Computed values

1. cubic CrW3 in Fm-3m: r²SCAN unit cell volume 238.2 Å³, number of atoms in the cell 16
2. CuAlSi2O6 in R32: GGA-PBEsol unit cell volume (hexagonal axes) 248.1 Å³, number of formula units Z 3
3. monoclinic La4SiTe2S in P2/m: r2SCAN+rVV10 unit cell volume (Z = 1) 246.2 Å³, volume per atom 30.77 Å³
4. SnGe5Se5Te in P2/m: r²SCAN unit cell volume (12 atoms) 285.2 Å³, volume per atom 23.76 Å³
5. cubic Cr2Ti in Fd-3m: r²SCAN unit cell volume 315.7 Å³, number of formula units Z 8
6. orthorhombic bismuth telluride (Bi2Te3) in Pnma: PET-OMAD-S+D3(BJ) (machine-learned potential) unit cell volume 615.9 Å³, number of atoms in the cell 20
7. WZrSe4 in P3m1: r2SCAN+rVV10 unit cell volume 139.1 Å³, number of atoms in the cell 6
8. trigonal Mg3Pb3S2Se4 in P-3m1: GGA-PBEsol unit cell volume (Z = 1) 281.0 Å³